learned potential, on a structure that it relaxed and DFT didn't run on WRu3Si2 in P4/mmm, (001)-oriented surface finished: adsorption energy of CO predicted by a machine-learned interatomic potential on its own optimized structure, with no DFT optimization = -0.84 eV